| compound | symmetry | case | method | remark | result |
|---|---|---|---|---|---|
| Au3Bi4Ce3 | I-43d | - | r²SCAN+rVV10 | - | NN Au–Bi separation 2.89 Å; NN Ce–Au separation 3.14 Å |
| C5TaV4 | I4/m | - | DFT-LDA | doubtful: it includes the strain energy of another functional's geometry | heat of formation -0.56 eV per atom |
| AuLuNi4 | F-43m | - | r²SCAN | - | magnetic moment 0.21 μ_B/atom |
| As3Be2PSn2 | C2 | n-type carriers | r²SCAN+SOC | The undoped crystal's own electrons and holes change the coefficient by 10 μV/K or more up to 10¹⁸ per cm³ at 900 K, and the second set's often at heavier doping and lower temperature too. Those values hang on the gap, and on giving electrons and holes the same relaxation time. r2SCAN usually makes a gap too narrow. HSE06 gives these bands a gap of 1.26 eV | maximum PF/τ at 300 K with a Seebeck coefficient of at least 100 μV/K in magnitude 6.7 ×10¹⁰ W/(m K² s); maximum PF/τ at 600 K with a Seebeck coefficient of at least 100 μV/K in magnitude 39 ×10¹⁰ W/(m K² s) |
| Sc4BSe3 | R-3m | - | r²SCAN | - | heat of formation -1.45 eV per atom |
| In3SeCl7 | P3m1 | - | r²SCAN+rVV10 | - | DOS effective mass md* of the conduction band 0.42 m₀; Nc at 300 K 6.8e+18 cm^-3; energy of the next conduction band above the lowest one 0.27 eV; effective mass (holes) 5.9 m₀; m*_DOS,h 9.6 m₀; valence band effective density of states Nv at 300 K 7.4e+20 cm^-3 |
| F6LaRh | R-3 | on the lattice of YRhF6 | DSH | - | theoretical VBM–CBM gap 8.31 eV |
| Cd0.893Mg0.107SiAs2 | I-42d | substitutionally disordered alloy | r²SCAN | - | volume 23.9 A^3/atom |